At the PBEsol level, CdZn3Se2Te2 (Pm) (-1.2% biaxial strain in the (010) plane) shows a lowest zone-center optical phonon frequency (negative if imaginary) of 36.81 cm^-1. At the PBEsol level, PbMg<sub>3</sub>SSe<sub>3</sub> (Pmm2) shows a lowest zone-center optical phonon frequency (negative if imaginary) of 28.32 cm^-1, a ⟨ε<sub>∞</sub>⟩ of 5.792 and a long-wavelength index of refraction (isotropic average) of 2.407. According to PBEsol, InTi<sub>2</sub>Mo (P4/mmm) has a lowest zone-center optical phonon frequency (negative if imaginary) of 135.1 cm^-1, a phonon-limited basal-plane resistivity at room temperature of 31.60 μΩ·cm, a phonon-limited electrical resistivity ρ<sub>c</sub> at room temperature of 40.29 μΩ·cm, an electron-phonon coupling parameter of 0.495 and a conduction-electron mean free path at room temperature of 4.613 nm. At the HISS level, RbLiTeCl<sub>6</sub> (P312) shows a lowest zone-center optical phonon frequency (negative if imaginary) of 43.00 cm^-1.